DFT results

Within r2SCAN+rVV10, C12H22BN (P21) is found to have a bulk over shear modulus of 1.77, a longitudinal sound speed of 4.09 km/s, a transverse sound speed of 2.32 km/s, a mean sound speed of 2.58 km/s, a Debye temperature of 397 K and a minimum lattice thermal conductivity of 1.3 W/(m K).

Within PBEsol, L12 FePd3 (Pm-3m) is found to have a volume of 14.0 Å³/atom.

Within r²SCAN, Li2BeSiO4 (Pc) is found to have a bulk over shear modulus of 1.46, a longitudinal sound speed of 9.02 km/s, a transverse sound speed of 5.40 km/s, a mean sound speed of 5.97 km/s, a Debye temperature of 862 K and a minimum lattice thermal conductivity of 2.6 W/(m K).

Within r²SCAN, Tb2RuGe2 (C2/m) is found to have an elastic constant (C11) of 162 GPa, an elastic constant (C12) of 74.6 GPa, an elastic constant (C13) of 54.0 GPa, an elastic constant (C22) of 180 GPa, an elastic constant (C23) of 71.1 GPa and an elastic constant (C33) of 192 GPa.

Interstitial H in BaAgSb (P63/mmc) (defect formation energy minimized over growth conditions) was studied in r2SCAN+rVV10 with HSE06 band edges, where its formation energy with Fermi level in mid gap equals 0.74 eV.

Within r²SCAN, Eu2O2Br (C2/m) is found to have an electrons per atom (filled shells, Br 4p) of 5.4 and a band centre from the Fermi level (filled shells, Br 4p) of -4.49 eV.

Within r2SCANh, AgMg15S16 (I4/mmm) is found to have a formation energy of -1.58 eV/atom.

Sc6FeTe2 (P-62m) was studied in r²SCAN, where its volume equals 22.0 Å³/atom.

Mg-site Ti paired with O-site N in MgO was studied in r²SCAN, where its lowest energy found relative to the nearest pair (charge +1, 3.64 Å apart) equals 1.60 eV and its lowest energy found relative to the nearest pair (charge +1, 4.7 Å apart) equals 1.66 eV.

Within PBEsol, Mg3SSeTe (Cm) is found to have a formation energy of -1.13 eV/atom.

Within r2SCAN with HSE06 band edges, interstitial N in zircon-type HfSiO4 is found to have an emission width at 300 K (electron capture at charge 0) of 0.87 eV.

Cs2N3I (P4/mbm) was studied in PBEsol+D3(BJ), where its hole mass (harmonic mean over directions) equals 1.079 m_e.